[r2SCAN+U] Cu2FeAlO4 in P-3m1: energy above hull = 28 meV/atom, density = 5.35 g/cm³
[r2SCAN+rVV10] Cs2RbHoCl6 in P21/c (remark: 4f levels left out): energy above hull = 15 meV/atom, density = 3.45 g/cm³
[r2SCAN+U] Sr4Mn2O7 in P2_1/c, No. 14: energy above hull = 0.0 meV/atom, density = 5.16 g/cm³
[r2SCAN+rVV10] C16H15N3O in P2_1, No. 4: energy above hull = 208 meV/atom, cohesive energy = 5.06 eV/atom, density = 1.40 g/cm³
[r2SCAN+U+rVV10] Cs4Bi2CuCl12 in C2/m, No. 12: energy above hull = 2 meV/atom, density = 4.13 g/cm³, formation energy with spin-orbit coupling = -1.602 eV/atom
[r2SCAN+U+rVV10] Al2VBr8 in C2/c, No. 15: energy above hull = 0.0 meV/atom, density = 3.76 g/cm³
[r2SCAN+U] CuMgNiF6 in P42nm: energy above hull = 24 meV/atom, density = 4.36 g/cm³
[r²SCAN] irarsite (IrAsS) in P2_13, No. 198: energy above hull = 6 meV/atom, cohesive energy = 5.01 eV/atom, density = 10.13 g/cm³, formation energy with spin-orbit coupling = -0.688 eV/atom [lab value: IrAsS (pyrite-type derivative): density 10.23 g/cm³ (298 K, X-ray density)]
[r²SCAN] Ga-jadeite (NaGaSi2O6): energy above hull = 0.0 meV/atom, cohesive energy = 5.72 eV/atom, density = 3.89 g/cm³
[r2SCAN+rVV10] Na3Sr3Sb2P in P-62m, No. 189: energy above hull = 17 meV/atom, cohesive energy = 3.04 eV/atom, density = 3.79 g/cm³, formation energy with spin-orbit coupling = -1.002 eV/atom
[r2SCAN+rVV10] Ba4H4ICl3 in P4mm, No. 99: energy above hull = 19 meV/atom, cohesive energy = 3.75 eV/atom, density = 4.42 g/cm³, formation energy with spin-orbit coupling = -1.783 eV/atom
[r²SCAN] Cs4TlF5 in I4: energy above hull = 12 meV/atom, cohesive energy = 3.57 eV/atom, density = 5.30 g/cm³, formation energy with spin-orbit coupling = -2.638 eV/atom
[r2SCAN+rVV10] Na2TlAcBr6 in R3: energy above hull = 81 meV/atom, cohesive energy = 3.53 eV/atom, density = 4.65 g/cm³, formation energy with spin-orbit coupling = -1.774 eV/atom
[r²SCAN] CsTaN2 in I-42d, No. 122: energy above hull = 0.0 meV/atom, cohesive energy = 5.68 eV/atom, density = 6.66 g/cm³, formation energy with spin-orbit coupling = -1.125 eV/atom
[r2SCAN+rVV10] KSrSnCl5 in C2/c: energy above hull = 100 meV/atom, cohesive energy = 3.66 eV/atom, density = 2.69 g/cm³, formation energy with spin-orbit coupling = -2.046 eV/atom
[r²SCAN] NaSr3SbO6 in R-3c, No. 167: energy above hull = 0.0 meV/atom, cohesive energy = 4.95 eV/atom, density = 5.23 g/cm³, formation energy with spin-orbit coupling = -2.582 eV/atom
[r2SCAN+U] Sc7V9O24 in P1, No. 1: energy above hull = 13 meV/atom, density = 4.35 g/cm³
[r2SCAN+U] Li5PuO5 in C2/m, No. 12: energy above hull = 18 meV/atom, density = 4.95 g/cm³
[r2SCAN+U+rVV10] NaFeAuI5 in C2/c, No. 15: energy above hull = 93 meV/atom, density = 4.82 g/cm³, formation energy with spin-orbit coupling = -0.436 eV/atom
[r2SCAN+rVV10] RbErCdBr6 in P-31c, No. 163 (remark: 4f levels left out): energy above hull = 26 meV/atom, density = 4.33 g/cm³
[r²SCAN] CAS2 in P-3c1, No. 165: energy above hull = 1 meV/atom, cohesive energy = 6.43 eV/atom, density = 2.77 g/cm³ [lab value: CaAl2Si2O8 (anorthite, P-1): density 2.76 g/cm³ (specific gravity)]
[r²SCAN] MoO2(TeO3) in Cc, No. 9: energy above hull = 47 meV/atom, cohesive energy = 4.75 eV/atom, density = 5.01 g/cm³, formation energy with spin-orbit coupling = -1.586 eV/atom
[r²SCAN] Na3Er2PuS6 in C2/m, No. 12 (remark: 4f levels left out): energy above hull = 3 meV/atom, density = 5.12 g/cm³, net moment without 4f moments = 0.00 μB per formula unit
[r2SCAN+U] YUCl6 in R-3, No. 148: energy above hull = 52 meV/atom, density = 3.71 g/cm³
[r2SCAN+U] Ca3Mn2Si4O14 in C2/c, No. 15: energy above hull = 7 meV/atom, density = 3.46 g/cm³
[r²SCAN] InGe2TaO8 in I-4m2: energy above hull = 92 meV/atom, cohesive energy = 5.54 eV/atom, density = 6.91 g/cm³, formation energy with spin-orbit coupling = -2.130 eV/atom
[r2SCAN+U] Li3NiCoMnO6 in C2: energy above hull = 12 meV/atom, density = 4.78 g/cm³ [lab value: Li3NiCoMnO6 (R-3m): density 4.7 g/cm³]
[r²SCAN] GdAgP4O12 in P2_1/c, No. 14: energy above hull = 0.0 meV/atom, cohesive energy = 5.47 eV/atom, density = 4.14 g/cm³
[r2SCAN+U] CaV4O9 in P4/n, No. 85: energy above hull = 8 meV/atom, density = 3.73 g/cm³
[r²SCAN] Ca4FeN4 in Ibca, No. 73: energy above hull = 0.0 meV/atom, cohesive energy = 4.49 eV/atom, density = 3.43 g/cm³
[r2SCAN+rVV10] FrCdP in P4/nmm: energy above hull = 0.0 meV/atom, density = 6.66 g/cm³, formation energy with spin-orbit coupling = -0.450 eV/atom
[r2SCAN+U] AgMn(SO4)2 in C2/m: energy above hull = 0.0 meV/atom, density = 3.92 g/cm³